First-principles data

MgAuAl4Ge2 (R-3m) / r2SCAN meta-GGA / energy of formation: -0.27 eV per atom
Cr3Si-type Nb3Pt / vdW-DF-cx / energy of formation: -0.40 eV per atom